Calculated properties

When Hg3O2F2 in P42/mbc is calculated with r2SCAN, the conventional cell volume (Z = 4) is 509.6 Å³ and the volume per atom is 18.20 Å³.